Calculated properties

compound & symmetry & functional & cell volume V (10 atoms) [Å³] & volume per atom [Å³] \\
\hline
ordered ScSbSe0.5S2.5 & #6 & BEEF-vdW & 255.7 & 25.57 \\